W₂NbCrLi₄O₁₂ (P1) by r²SCAN+U → cell volume 202.2 Å³, number of formula units Z 1
Sn₂CaSr₃O₈ (Amm2) by SevenNet-l3i5 (machine-learned potential) → volume of the unit cell 422.5 Å³, number of formula units Z 2
SrLa2GeN (P4/mmm) by r²SCAN+rVV10 → conventional cell volume 127.3 Å³, number of atoms in the cell 5, volume per atom 25.46 Å³
IrZnLa₂O₆ (R3̄) by r2SCAN meta-GGA → unit cell volume (hexagonal axes, Z = 3) 374.4 Å³
IrNiY₂ (Fm3̄m) by r2SCAN meta-GGA → volume of the unit cell 313.6 Å³, number of formula units Z 4
VTiZrS₆ (P3m1) by rVV10 → unit cell volume (Z = 1) 181.8 Å³, volume per atom 20.20 Å³
Zr₂HfCl₆ (Cm) by r²SCAN+rVV10 → unit cell volume 380.9 Å³, number of formula units Z 2
CoNiSi₂ (P4/mmm) by vdW-DF → unit cell volume 46.64 Å³, number of atoms in the cell 4, volume per atom 11.66 Å³
manganous oxide (P4₂/mnm) by DFT (PBE) → unit cell volume 107.8 Å³, number of formula units Z 4, volume per atom 13.47 Å³
Pb₂Co₃ (R3̄m) by PET-OMat-S (machine-learned potential) → volume of the unit cell (hexagonal axes) 511.4 Å³, number of formula units Z 6, volume per atom 17.05 Å³
1T-tantalum disulphide by optB86b-vdW → cell volume (Z = 1) 57.57 Å³
ordered Al₀.₂₅In₀.₇₅Sb (P4̄3m) by r2SCAN meta-GGA → unit cell volume 269.1 Å³, number of atoms in the cell 8, volume per atom 33.63 Å³
Pd4Zn3 (R-3) by r2SCAN meta-GGA → cell volume (hexagonal axes, Z = 6) 593.5 Å³, volume per atom 14.13 Å³
Zn₅Cu₃ (Cmmm) by DFT (PBEsol) → cell volume V 201.9 Å³, number of formula units Z 2
δ-iron monoselenide by DFT (PBE) → cell volume 64.17 Å³, number of atoms in the cell 4, volume per atom 16.04 Å³
ThCaF₄ (P4/mmm) by r2SCAN meta-GGA → cell volume (6 atoms) 87.30 Å³
UAs (Fm-3m) by r2SCAN meta-GGA (remark: doubtful) → unit-cell volume (8 atoms) 209.9 Å³
CoW (Pmma) by DFT (PBEsol) → conventional cell volume 50.80 Å³, number of formula units Z 2
MgSO (R3) by PBE+D3(BJ) → unit cell volume (hexagonal axes) 477.8 Å³, number of atoms in the cell 36
double perovskite GaK₂NaF₆ by MS1 → volume of the conventional unit cell (40 atoms) 569.4 Å³
IrLa₂Ca (R3̄m) by MS-PBEl → cell volume V (hexagonal axes, 12 atoms) 460.3 Å³
Ag₂BeSiTe₄ (I4̄) by DFT (PBEsol) → unit cell volume (16 atoms) 435.2 Å³
RaSrGe (Pnma) by r2SCAN meta-GGA → volume of the unit cell (12 atoms) 459.5 Å³
AgPd₅Sc₄ (P4/mmm) by r2SCAN meta-GGA → cell volume 174.4 Å³, number of formula units Z 1
Co3Ir4 (I4/mmm) by MACE-MPA-0 (machine-learned potential) → unit cell volume (14 atoms) 184.1 Å³
Ti2WO6 (P-31m) by r²SCAN+U → unit-cell volume (9 atoms) 96.12 Å³
PbMgCs₂S₄ (I4̄2m) by r²SCAN+SOC → volume of the unit cell (Z = 2) 492.1 Å³
HfFe₃Cs₂F₁₂ (C2/m) by PBE+U → cell volume V 657.0 Å³, number of atoms in the cell 36
TiSi₂C₃ (P3m1) by rSCAN → unit cell volume 67.15 Å³, number of atoms in the cell 6, volume per atom 11.19 Å³
Na-ordered P2-Co₂NaO₄ by r²SCAN+U → volume of the conventional unit cell 301.3 Å³, number of formula units Z 4
Lu2Ga2P2SbAs (P2) by DFT (PBEsol) → cell volume V (8 atoms) 179.9 Å³
TaNbNiSi2 (Cm) by DFT (PBEsol) → cell volume V (10 atoms) 139.0 Å³, volume per atom 13.90 Å³